- FeN (iron mononitride) in #216, at 600 kelvin: r²SCAN (remark: These force constants put the top of the spectrum at 581 cm⁻¹, where frozen waves give 616, so the fit is doubtful) phonon frequency below which 50% of the heat is carried for a grain size of 100 nm 131 cm^-1, phonon frequency below which 90% of the heat is carried for a grain size of 100 nm 205 cm^-1
- K<sub>2</sub>CuF<sub>4</sub> (potassium tetrafluorocuprate(II)) in #64: r²SCAN+U 3p orbital population per K atom (occupied states) 6.0, occupied K 3p band center relative to the valence band maximum -11.23 eV, 3d orbital population per Cu atom (occupied states) 9.1, occupied Cu 3d band center relative to the valence band maximum -2.83 eV, 2p orbital population per F atom (occupied states) 5.8, occupied F 2p band center relative to the valence band maximum -2.71 eV
- CuLa<sub>2</sub>S<sub>4</sub> in #14, at 300 kelvin: r²SCAN phonon frequency below which 50% of the heat is carried for a grain size of 100 nm 39 cm^-1, phonon frequency below which 90% of the heat is carried for a grain size of 100 nm 202 cm^-1
- V2SiO4 in Pnma, neutral O vacancy, site 4c at 0.05 0.25 0.71, O-rich: r²SCAN+U change in net magnetic moment 0.0 Bohr magnetons
- FeO<sub>8</sub>Ta<sub>2</sub>Zn<sub>2</sub> in #15: r²SCAN+U 3d orbital population per Zn atom (occupied states) 9.9, occupied Zn 3d band center relative to the valence band maximum -6.03 eV, 3d orbital population per Fe atom (occupied states) 6.1, occupied Fe 3d band center relative to the valence band maximum -3.30 eV, 5d orbital population per Ta atom (occupied states) 2.3, occupied Ta 5d band center relative to the valence band maximum -5.46 eV
- CoPS (cobalt phosphosulphide) in #31: r²SCAN distance between the nearest phosphorus and sulfur atoms 2.18 Å, distance between the nearest cobalt and phosphorus atoms 2.22 Å
- Mn2Co2SiGe in P-6m2, 1 + 1 superlattice: HSEsol calculated band gap 0.00 eV
- Rb2KHoF6 in P21/c: r²SCAN bulk elastic modulus 35 GPa